Calculated properties

At the r²SCAN level, Mn22CoC6 [Fm-3m] shows an average Bader charge of Mn of 0.43 e, an average Bader charge of Co of -0.40 e and an average Bader charge of C of -1.52 e.

At the r²SCAN level, V2Ta4C3S3 [C2/c] shows an average Bader charge of Ta of 1.75 e, an average Bader charge of V of 1.35 e, an average Bader charge of C of -1.96 e and an average Bader charge of S of -1.27 e.

According to r2SCAN+rVV10, Fr4K2BiSb [P-6m2] has an average Bader charge of Fr of 0.59 e, an average Bader charge of K of 0.71 e, an average Bader charge of Bi of -1.86 e and an average Bader charge of Sb of -1.91 e.

At the r²SCAN level, Ga3O3N [P-6] shows an average Bader charge of Ga of 1.88 e, an average Bader charge of O of -1.33 e and an average Bader charge of N of -1.65 e.

At the r²SCAN level, BaSr2In [Immm] shows an average Bader charge of Ba of 0.96 e, an average Bader charge of Sr of 0.62 e and an average Bader charge of In of -2.18 e.

According to r²SCAN, intermetallic Y2MgPd2 [P4/mbm] has an average Bader charge of Y of 1.62 e, an average Bader charge of Mg of 1.02 e and an average Bader charge of Pd of -2.13 e.

According to r²SCAN, intermetallic Ba12Ag6Al [Im-3] has an average Bader charge of Ba of 0.88 e, an average Bader charge of Ag of -1.24 e and an average Bader charge of Al of -2.24 e.

At the r²SCAN level, intermetallic Sr3Zn3Al2 [Cmcm] shows an average Bader charge of Sr of 1.27 e, an average Bader charge of Zn of -1.13 e and an average Bader charge of Al of -0.21 e.

According to r2SCAN+U, Ca3Mn3As4O16 [P2_1/c] has an average Bader charge of Ca of 1.67 e, an average Bader charge of Mn of 1.56 e, an average Bader charge of As of 2.81 e and an average Bader charge of O of -1.31 e.

According to r²SCAN, Ba2Ga2Ge [C2/m] has an average Bader charge of Ba of 1.17 e, an average Bader charge of Ga of -0.66 e and an average Bader charge of Ge of -1.04 e.

According to r2SCAN+rVV10, the magnesium indium iodide Mg3In2I8 [C2/m] has an average Bader charge of Mg of 1.68 e, an average Bader charge of In of 0.67 e and an average Bader charge of I of -0.80 e.

At the r²SCAN level, the nickel gold antimonide NiAuSb2 [P-3m1] shows an average Bader charge of Ni of -0.14 e, an average Bader charge of Au of -0.49 e and an average Bader charge of Sb of 0.31 e.

According to r2SCAN+rVV10, the rubidium sodium lanthanum bromide RbNa2LaBr6 [R3] has an average Bader charge of Rb of 0.86 e, an average Bader charge of Na of 0.88 e, an average Bader charge of La of 2.03 e and an average Bader charge of Br of -0.77 e.

According to r2SCAN+U, K2Co3(P2O7)2·2H2O [P2_1/c] has an average Bader charge of K of 0.89 e, an average Bader charge of Co of 1.50 e, an average Bader charge of H of 0.64 e, an average Bader charge of P of 3.86 e and an average Bader charge of O of -1.52 e.

At the r²SCAN level, intermetallic Ba3Sn [P6_3/m] shows an average Bader charge of Ba of 0.82 e and an average Bader charge of Sn of -2.25 e.

At the r²SCAN level, CaNi3Ge2 [P6/mmm] shows an average Bader charge of Ca of 1.40 e, an average Bader charge of Ni of -0.34 e and an average Bader charge of Ge of -0.19 e.

According to r²SCAN, the rubidium neodymium samarium oxide Rb3Nd2SmO6 [C2/m] has an average Bader charge of Rb of 0.80 e, an average Bader charge of Nd of 2.11 e, an average Bader charge of Sm of 2.11 e and an average Bader charge of O of -1.46 e.

According to r²SCAN, Mg2PO4Cl [Pna2_1] has an average Bader charge of Mg of 1.78 e, an average Bader charge of P of 3.88 e, an average Bader charge of O of -1.64 e and an average Bader charge of Cl of -0.87 e.

According to r2SCAN+U, Mg30MnFeO32 [P4/mmm] has an average Bader charge of Mg of 1.74 e, an average Bader charge of Mn of 1.46 e, an average Bader charge of Fe of 1.39 e and an average Bader charge of O of -1.72 e.

According to r2SCAN+U+rVV10, the potassium silver iron chloride KAgFe2Cl8 [P-3m1] has an average Bader charge of K of 0.89 e, an average Bader charge of Ag of 0.72 e, an average Bader charge of Fe of 1.61 e and an average Bader charge of Cl of -0.60 e.

According to r²SCAN, intermetallic Ca6Mg5Al [Immm] has an average Bader charge of Ca of 1.22 e, an average Bader charge of Mg of -1.03 e and an average Bader charge of Al of -2.16 e.

At the r²SCAN level, the barium magnesium palladium germanide Ba2MgPd4Ge3 [P-4m2] shows an average Bader charge of Ba of 1.25 e, an average Bader charge of Mg of 1.48 e, an average Bader charge of Pd of -0.87 e and an average Bader charge of Ge of -0.17 e.

According to r²SCAN, Ba2Mg4ZnIn3 [P-4m2] has an average Bader charge of Ba of 1.21 e, an average Bader charge of Mg of 1.25 e, an average Bader charge of Zn of -1.15 e and an average Bader charge of In of -2.09 e.

At the r²SCAN level, the molybdenum iridium germanide MoIr2Ge3 [Pmc2_1] shows an average Bader charge of Mo of 0.59 e, an average Bader charge of Ir of -0.69 e and an average Bader charge of Ge of 0.26 e.

According to r²SCAN, G-phase Co16Sc6Si7 has an average Bader charge of Sc of 1.53 e, an average Bader charge of Co of -0.50 e and an average Bader charge of Si of -0.17 e.

According to r²SCAN, HfTi3Zn2 [P4mm] has an average Bader charge of Hf of 0.21 e and an average Bader charge of Zn of -1.14 e.

According to r²SCAN, ScPd2Sn2 [Pmmn] has an average Bader charge of Sc of 1.61 e, an average Bader charge of Pd of -1.00 e and an average Bader charge of Sn of 0.19 e.

At the r2SCAN+rVV10 level, Gd4OsBr4 [C2/c] shows an average Bader charge of Gd of 1.47 e, an average Bader charge of Os of -2.76 e and an average Bader charge of Br of -0.78 e.

At the r2SCAN+rVV10 level, TeSe4 [Cc] shows an average Bader charge of Te of 0.70 e and an average Bader charge of Se of -0.17 e.

At the r2SCAN+U level, the rubidium sodium tungsten fluoride Rb2NaWF6 [Fm-3m] shows an average Bader charge of Rb of 0.91 e, an average Bader charge of Na of 0.91 e, an average Bader charge of W of 2.18 e and an average Bader charge of F of -0.82 e.

At the r²SCAN level, intermetallic SrFe2Ga9 [P6/mmm] shows an average Bader charge of Sr of 1.39 e, an average Bader charge of Fe of -0.40 e and an average Bader charge of Ga of -0.07 e.

According to r²SCAN, the rhodium zinc phosphide Rh6Zn5P [Immm] has an average Bader charge of Rh of -0.40 e, an average Bader charge of Zn of 0.48 e and an average Bader charge of P of 0.01 e.